Computed values

compound & symmetry & theory & γ (most stable face and termination) [J/m²] & work function ϕ of the energetically favoured termination of the easiest-to-form crystal face [eV] \\
\hline
ordered Ta0.5Nb0.5 & Cmmm, orthorhombic & r²SCAN & 2.16 & 4.60 \\